formula; symmetry; functional; depth of the self-trapped hole's level [eV]; hole self-trapping energy [eV]
Al2ZnSe2S2; C2; r2SCAN meta-GGA; 0.98; 0.21
TlBC4N4; I41/a; r2SCAN+rVV10; 2.41; 1.11